Simulation summary

* amorphous P2Zr2O9 on 4H-SiC: DFT (r2SCAN) (remark: a learned potential made the glass) insulator density 3.295 g/cm³, insulator's optical permittivity 2.894
* Ba2LaOsO6 (C2/m): DFT (r2SCAN) volume 15.8 Å³ per atom
* Na$_5$H$_7$Se$_4$O$_{18}$ (P$\bar{1}$), holes: r²SCAN + SOC (remark: The holes are so heavy that they may hop rather than move in bands, which the calculation assumes) highest power factor over relaxation time (300 K) 7.5 ×10¹⁰ W/(m K² s), highest power factor over relaxation time (600 K) 6.3 ×10¹⁰ W/(m K² s), highest power factor over relaxation time (900 K) 5.4 ×10¹⁰ W/(m K² s)
* scandium tantalum niobium oxide ScTaNbO$_6$ (P4$_2$nm): DFT (r2SCAN) sizes of spin moments (with spin-orbit coupling, Nb) 0.43 μB
* F-43m CdSe(100) on P-4m2 InGaAs2(001) [zincblende (100)], fit 4: r²SCAN+rVV10 shortest distance across 2.57 Å
* Heusler Co2FeGe (Fm-3m): DFT (r2SCAN) strongest Raman line 249 cm-1
* tantalum trisulphide (C2/m): r²SCAN+rVV10 formation energy -0.96 eV per atom
* spinel Y$_2$MgSe$_4$, Y antisite on the Mg site: hybrid DFT (HSE06) transition level above valence band (+1/0) 2.13 eV, transition level below conduction band (+1/0) 0.04 eV
* Cu$_6$AuAl$_2$ intermetallic (P$\bar{1}$): DFT (r2SCAN) reflectance (450 nm) 50 %, reflectance (550 nm) 53 %, reflectance (633 nm) 83 %, reflectance (650 nm) 85 %
* amorphous InGaZnO4, Sr on Zn's site, mean over sites: hybrid DFT (HSE06) (remark: this method failed its lab check; a learned potential made the glass; the carrier often lies away from the defect) transition level above valence band (+1/0) 0.65 eV, transition level below conduction band (+1/0) 2.04 eV
* BaCu$_2$In intermetallic (P6$_3$/mmc): DFT (r2SCAN) colour CIELAB (L*) 80, colour CIELAB (a*) -6, colour CIELAB (b*) 21, colour CIELAB (C*) 21
* lithium yttrium scandium selenide Li$_3$Y$_2$ScSe$_6$ (C2/m): r²SCAN shifted to the HSE06 gap refractive index at long wavelengths 2.50, electronic permittivity 6.23, refractive index at 589 nm 2.69, birefringence at long wavelengths 0.118, birefringence at 589 nm 0.170, onset of direct absorption at 1 per μm 3.23 eV
* BaZnAg$_3$ intermetallic (I4mm): hybrid DFT (HSE06) (remark: without LO-TO splitting) highest zone-center phonon 146 cm⁻¹
* BaSrCuGeSi$_2$ (Fmmm): DFT (r2SCAN) field gradient Vzz (Ge) 5.67 ×10²¹ V/m², field gradient's asymmetry (Ge) 0.85, quadrupole coupling size (Ge) 26.9 MHz, highest NQR line (Ge) 4.20 MHz, field gradient Vzz (Si) 2.17 ×10²¹ V/m², field gradient's asymmetry (Si) 0.90
* film of δ-NbN(100) on cubic InAs(100): r²SCAN+rVV10 (remark: this method failed a lab check: work of separation) work of separation 1.12 J/m²
* aluminum iridium chloride AlIrCl$_6$ (C2): r²SCAN+rVV10 nearest neighbours (Al–Cl) 2.33 Å, nearest neighbours (Ir–Cl) 2.35 Å
* zinc-blende ZnTe(100) on a tetragonal Cu$_2$ZnSiTe$_4$(001) substrate: r²SCAN+rVV10 with HSE06 band edges valence offset (film less substrate) 0.244 eV, conduction offset (film less substrate) 1.40 eV
* mercury manganese oxide HgMn$_3$O$_7$ (R$\bar{3}$): hybrid DFT (HSE06) calculated least direct gap 2.95 eV, calculated band gap with spin-orbit coupling 2.91 eV
* a-HfO$_2$–La$_2$O$_3$–TiO$_2$ (78.7 mol% HfO$_2$, 9.3 mol% La$_2$O$_3$, 12 mol% TiO$_2$): DFT (r2SCAN) (remark: a learned potential made the glass) static dielectric constant 21.924
* pentaniobium trisilicide (I4/mcm), under uniaxial strain of -1.5% in the [100] direction: DFT (r2SCAN) density of states within about 0.4 eV of the Fermi level 0.393 states/eV per atom, energy relative to the unstrained cell 4.009 meV/atom, uniaxial stress, positive in tension -5.402 GPa
* Sr$_2$BN$_2$F (Pnma), C-on-N substitution, 4c site at fractional coordinates (0.15, 0.25, 0.93), growth optimized for forming this defect: r²SCAN with HSE06 band edges formation energy with Fermi level in mid gap 1.40 eV
* vanadium oxide V$_8$O$_{15}$ (P$\bar{1}$): r²SCAN+U formation energy -2.48 eV per atom; vs experiment: formation enthalpy = -5526.2 kJ/mol (298 K)
* monoclinic HfSe$_3$(001) with a bcc K(110) overlayer: r²SCAN+rVV10 with HSE06 band edges (remark: this method failed a lab check: a barrier's change between two metals on one substrate) electron barrier 0.167 eV, hole barrier 0.660 eV
* tantalum vanadium silicide TaV$_2$Si$_6$ (C222): DFT (r2SCAN) formation energy -0.44 eV per atom